Crystal; Space group; Theory; Formation enthalpy with spin-orbit coupling [eV/atom]; Density of states at the Fermi level with spin-orbit coupling [per eV per atom]
CeCm5N6; C2/m; r2SCAN; -1.601; 0.24